formula; space group; method; remark; total spin moment [μB/formula unit]
B2 iron rhodium; No. 221; PBE; -; 0.00
MnGa2As3O12; C2; PBE+U; another spin order may be lower; 4.00
KNb2VO8; Pmmn; PBE+U; -; 0.00
Zr2GaN; P63/mmc; r2SCAN+rVV10; -; 0.00
CoGeF4; C2/c; HSE06; another spin order may be lower; 3.0
hexagonal sodium lithium carbonate; No. 188; HSE06+D3; -; 0.00
orthorhombic ZrNiIr; No. 74; r2SCAN; -; 0.00
tetragonal Ti4RhCo3; No. 123; WC; another spin order may be lower; 2.84
Hf11MoN16; P2; r2SCANh; -; 0.00
La3Ni4; Cmcm; r2SCAN+rVV10; -; 0.00
hexagonal vanadium(II) selenide; No. 194; r2SCAN+rVV10; -; 0.00
Ag3GaI4; P63mc; r2SCAN+rVV10; -; 0.00
rhombohedral Ca3CdZnAs2Se2; No. 160; r2SCAN; -; 0.00
monoclinic Mn2Nb2O7; No. 12; PBEsol; not the ground state; 10.00
orthorhombic BaLa5Ir3; No. 62; r2SCAN; the magnetic order is undecided; 0.00
Na2ZrO3; C2/c; r2SCAN; -; 0.00
YCl; R-3m; r2SCAN+rVV10; the magnetic order is undecided; 0.85
AcBr3; P63/mmc; r2SCAN+D4; -; 0.00
monoclinic Mn5Ge; No. 11; r2SCAN; -; 3.41
LuLaCrGa6; F-43m; r2SCAN; another spin order may be lower; 2.33
monoclinic Cu2Mg13O16; No. 12; r2SCANh; the magnetic order is undecided; 4.00
orthorhombic Mg3ZnO4; No. 31; r2SCAN; -; 0.00
rhombohedral ScBi2FeO6; No. 146; PBE; another spin order may be lower; 4.99
behierite (tantalum orthoborate); -; r2SCAN; -; 0.00